With r2SCAN, we obtain for Zr3O [R-3c] an intraband plasma frequency of 2.11 eV, a r.m.s. Fermi speed of 3.07 ×10⁵ m/s, a ρ0λ product of 34.8 ×10⁻¹⁶ Ω m², a smallest principal plasma frequency of 1.74 eV, a maximum Drude plasma frequency of 2.69 eV and a figure of merit ρλ along the optimal transport axis of 21.2 ×10⁻¹⁶ Ω m². Calculations on Cu2GaAlTe4 [I-42m] with r2SCAN+rVV10 and r2SCAN yield a largest thickness-shear coupling k² of 0.1 %, a largest effective transverse piezoelectric coefficient of a clamped film of 0.08 C/m2 and a highest figure of merit for piezoelectric energy harvesting of 0.1 GPa. With r2SCAN+U, we obtain for NiGaBO4 [Cmcm] a magnetic moment per atom of 0.0 μB per atom. Calculations on TmSnGe [Cmcm] with r2SCAN yield a PDOS(EF) of thulium 5d orbitals per eV per atom of Tm of 0.48, a PDOS(EF) of tin 5s orbitals per eV per atom of Sn of 0.036, a PDOS(EF) of tin 5p orbitals per eV per atom of Sn of 0.36, a PDOS(EF) of germanium 4s orbitals per eV per atom of Ge of 0.028 and a PDOS(EF) of germanium 4p orbitals per eV per atom of Ge of 0.22.